Calculated properties

Formula, Symmetry, Method, Result
Hf6NiTe2, P-62m, r²SCAN, average volume of hafnium atoms by Bader partitioning 17.7 Å³; average volume of nickel atoms by Bader partitioning 19.6 Å³; average volume of tellurium atoms by Bader partitioning 28.9 Å³
rhombohedral AcZn₃Rb₂F₁₂, R3̄m, r²SCAN, average volume of rubidium atoms by Bader partitioning 26.8 Å³; average volume of zinc atoms by Bader partitioning 8.1 Å³; average volume of actinium atoms by Bader partitioning 19.8 Å³; average volume of fluorine atoms by Bader partitioning 14.8 Å³
TlNpSn2Cl8, P-1, r2SCAN+U, average volume of thallium atoms by Bader partitioning 33.5 Å³; average volume of neptunium atoms by Bader partitioning 21.5 Å³; average volume of tin atoms by Bader partitioning 25.9 Å³; average volume of chlorine atoms by Bader partitioning 34.0 Å³
orthorhombic Al₅Cu₂Ce, Immm, r²SCAN, average volume of cerium atoms by Bader partitioning 22.0 Å³; average volume of copper atoms by Bader partitioning 26.2 Å³; average volume of aluminum atoms by Bader partitioning 12.7 Å³
C12H10Hg, P21/c, r2SCAN+rVV10, average volume of mercury atoms by Bader partitioning 27.4 Å³; average volume of carbon atoms by Bader partitioning 11.3 Å³; average volume of hydrogen atoms by Bader partitioning 6.4 Å³
rhombohedral Cu₃RhPu₂, R3̄m, r²SCAN, average volume of plutonium atoms by Bader partitioning 19.9 Å³; average volume of rhodium atoms by Bader partitioning 18.4 Å³; average volume of copper atoms by Bader partitioning 14.0 Å³
rhombohedral Tl₄KRb₃Cl₈, R3̄m, r2SCAN+rVV10, average volume of rubidium atoms by Bader partitioning 27.9 Å³; average volume of potassium atoms by Bader partitioning 22.1 Å³; average volume of thallium atoms by Bader partitioning 33.1 Å³; average volume of chlorine atoms by Bader partitioning 36.1 Å³
cubic ordered Mg₀.₂₅Cd₀.₇₅O, P4̄3m, r²SCAN, average volume of magnesium atoms by Bader partitioning 5.2 Å³; average volume of cadmium atoms by Bader partitioning 17.4 Å³; average volume of oxygen atoms by Bader partitioning 15.8 Å³
monoclinic Ni₃SiB, C2/m, r²SCAN, average volume of nickel atoms by Bader partitioning 10.6 Å³; average volume of silicon atoms by Bader partitioning 10.4 Å³; average volume of boron atoms by Bader partitioning 6.6 Å³
C7H4Ag2O6S, P-1, r2SCAN+rVV10, average volume of silver atoms by Bader partitioning 18.6 Å³; average volume of hydrogen atoms by Bader partitioning 4.7 Å³; average volume of carbon atoms by Bader partitioning 9.6 Å³; average volume of oxygen atoms by Bader partitioning 14.7 Å³; average volume of sulfur atoms by Bader partitioning 5.2 Å³
NiPd2Pt, C2/m, r²SCAN, average volume of nickel atoms by Bader partitioning 10.7 Å³; average volume of palladium atoms by Bader partitioning 14.5 Å³; average volume of platinum atoms by Bader partitioning 17.0 Å³
rhombohedral Al₇Ag₂Mg₃, R3̄m, r²SCAN, average volume of magnesium atoms by Bader partitioning 7.3 Å³; average volume of silver atoms by Bader partitioning 26.9 Å³; average volume of aluminum atoms by Bader partitioning 20.6 Å³
tetragonal ZnZr₂ScN, P4/mmm, r²SCAN, average volume of scandium atoms by Bader partitioning 11.6 Å³; average volume of zirconium atoms by Bader partitioning 17.1 Å³; average volume of zinc atoms by Bader partitioning 27.2 Å³; average volume of nitrogen atoms by Bader partitioning 12.8 Å³
Sc6Si2PSe3, C2/m, r²SCAN, average volume of scandium atoms by Bader partitioning 11.3 Å³; average volume of silicon atoms by Bader partitioning 29.7 Å³; average volume of phosphorus atoms by Bader partitioning 28.1 Å³; average volume of selenium atoms by Bader partitioning 29.6 Å³
monoclinic TcHg₂I₈, C2/m, r2SCAN+rVV10, average volume of mercury atoms by Bader partitioning 27.0 Å³; average volume of technetium atoms by Bader partitioning 16.1 Å³; average volume of iodine atoms by Bader partitioning 44.2 Å³
Zr6O2N, Pnnm, r²SCAN, average volume of zirconium atoms by Bader partitioning 18.2 Å³; average volume of oxygen atoms by Bader partitioning 10.8 Å³; average volume of nitrogen atoms by Bader partitioning 12.2 Å³